Simulation summary

We ran r2SCAN+rVV10 on Cs₂LiVS₄ [Fddd] (at 300 K) and found that its median free path (heat carriers) is 3.9 nm, its median speed (heat carriers) is 1.4 km/s and its median lifetime (heat carriers) is 3.4 ps. When CaMg₃₀VO₃₂ [P4/mmm] (at 300 K) is calculated with r2SCAN+U, the median free path (heat carriers) is 170 nm, the median speed (heat carriers) is 6.1 km/s and the median lifetime (heat carriers) is 29 ps. When BaCo₃O₆ [C2/m] (at 600 K) is calculated with r2SCAN+U, the median free path (heat carriers) is 12 nm, the median speed (heat carriers) is 4.2 km/s and the median lifetime (heat carriers) is 2.7 ps. When manganese metastannate (MnSnO₃) [R3c] (at 300 K) is calculated with r2SCAN+U, the median free path (heat carriers) is 84 nm, the median speed (heat carriers) is 3.4 km/s and the median lifetime (heat carriers) is 19 ps. We ran r²SCAN on PbFCl-type NdSeF (at 300 K) and found that its median free path (heat carriers) is 16 nm, its median speed (heat carriers) is 2.5 km/s and its median lifetime (heat carriers) is 6.3 ps. We ran r2SCAN+rVV10 on Ge₂Te₃ [P3̄1m] (at 300 K) and found that its median free path (heat carriers) is 31 nm, its median speed (heat carriers) is 1.7 km/s and its median lifetime (heat carriers) is 17 ps. When magnesium orthotitanate (Mg₂TiO₄) [P4₁22] (at 600 K) is calculated with r²SCAN, the median free path (heat carriers) is 40 nm, the median speed (heat carriers) is 4.9 km/s and the median lifetime (heat carriers) is 6.9 ps. We ran r2SCAN+rVV10 on Ag₃TaTe₄ [P4̄3m] (at 600 K) and found that its median free path (heat carriers) is 40 nm, its median speed (heat carriers) is 1.1 km/s and its median lifetime (heat carriers) is 32 ps. We ran r2SCAN+U on copper cobaltite (CuCo₂O₄) [Imma] (at 600 K) and found that its median free path (heat carriers) is 65 nm, its median speed (heat carriers) is 3.8 km/s and its median lifetime (heat carriers) is 16 ps. We ran r2SCAN+rVV10 on Ba6TeSe3S2 [C2/m] (at 300 K) and found that its median free path (heat carriers) is 38 nm, its median speed (heat carriers) is 1.8 km/s and its median lifetime (heat carriers) is 18 ps. We ran r²SCAN on MgZnGeO₄ [P4₁22] (at 300 K) and found that its median free path (heat carriers) is 120 nm, its median speed (heat carriers) is 4.0 km/s and its median lifetime (heat carriers) is 26 ps. When Sc2AlMoO6 [R3] (at 300 K) is calculated with r2SCAN+U, the median free path (heat carriers) is 61 nm, the median speed (heat carriers) is 4.2 km/s and the median lifetime (heat carriers) is 13 ps.